1. Be₂ZnAs₂ in P4̄m2, temperature: 300: Boltzmann equation in PET-MAD, on a structure that the potential relaxed and DFT didn't orientationally averaged κph at T = 300 K from the BTE with MLIP force constants 6.16 W/(m K), largest eigenvalue of the κl tensor at 300 K (MLIP + BTE) 6.91 W/(m K), MLIP-BTE phonon thermal conductivity at 300 K, minimised over all directions 4.67 W/(m K), lattice thermal conductivity anisotropy ratio κ_max/κ_min at 300 K (BTE, machine-learned potential) 1.48, mean lattice contribution to the thermal conductivity at 300 K with all elements monoisotopic (Boltzmann equation, machine-learnt potential) 6.22 W/(m K), MLIP-predicted mean relative line width of the phonon modes at 300 K from the Peierls-Boltzmann equation 2.82 %
2. K₂TlAsTe₃ in P2₁3, temperature: 300: Boltzmann equation in PET-MAD, on a structure that the potential relaxed and DFT didn't orientationally averaged κph at T = 300 K from the BTE with MLIP force constants 0.21 W/(m K), largest eigenvalue of the κl tensor at 300 K (MLIP + BTE) 0.21 W/(m K), MLIP-BTE phonon thermal conductivity at 300 K, minimised over all directions 0.21 W/(m K), lattice thermal conductivity anisotropy ratio κ_max/κ_min at 300 K (BTE, machine-learned potential) 1.00, mean lattice contribution to the thermal conductivity at 300 K with all elements monoisotopic (Boltzmann equation, machine-learnt potential) 0.21 W/(m K), MLIP-predicted mean relative line width of the phonon modes at 300 K from the Peierls-Boltzmann equation 7.69 %
3. Cd₃ZnS₄ in P4̄3m, temperature: 300: Boltzmann equation in PET-MAD, on a structure that the potential relaxed and DFT didn't orientationally averaged κph at T = 300 K from the BTE with MLIP force constants 10.27 W/(m K), largest eigenvalue of the κl tensor at 300 K (MLIP + BTE) 10.27 W/(m K), MLIP-BTE phonon thermal conductivity at 300 K, minimised over all directions 10.27 W/(m K), lattice thermal conductivity anisotropy ratio κ_max/κ_min at 300 K (BTE, machine-learned potential) 1.00, mean lattice contribution to the thermal conductivity at 300 K with all elements monoisotopic (Boltzmann equation, machine-learnt potential) 10.77 W/(m K), MLIP-predicted mean relative line width of the phonon modes at 300 K from the Peierls-Boltzmann equation 0.87 %